Computed values

formula; space group; theory; result
RbNa2UCl6; R3; r2SCAN+U; magnetisation 0.12 T
FeNi₂PdPt; P2₁/m, no. 11; r2SCAN meta-GGA; "magnetisation 0.99 T; spin polarisation at Fermi level -65 %"
InCrVF₆; P312, no. 149; r2SCAN+U; magnetisation 0.47 T
Ni₃Pt₂; Fdd2, no. 43; r2SCAN meta-GGA; "magnetisation 0.59 T; spin polarisation at Fermi level -74 %"
Rb₃UPu₂Se₆; C2/m, no. 12; r2SCAN+rVV10; magnetisation 0.40 T
Ag₇SiF₁₂; R3̄, no. 148; r2SCAN meta-GGA; "magnetisation 0.039 T; spin polarisation at Fermi level -62 %"
UBr₂F; R3m, no. 160; r2SCAN+rVV10; magnetisation 0.33 T
Sr₂MnInSe₅; Cmc2₁, no. 36; r2SCAN+rVV10; "magnetisation 0.20 T; spin polarisation at Fermi level 100 %"
CaYGa; Cmcm, no. 63; r2SCAN meta-GGA; "magnetisation 0.027 T; spin polarisation at Fermi level 50 %"
Li₂AgNp₃S₈; R3m, no. 160; r2SCAN meta-GGA; magnetisation 0.28 T
CaLaO₂(O₂); Cm, no. 8; r2SCAN meta-GGA; magnetisation 0.13 T
Pu(SO₄)(TeO₃); P2₁/c, no. 14; r2SCAN+rVV10; magnetisation 0.36 T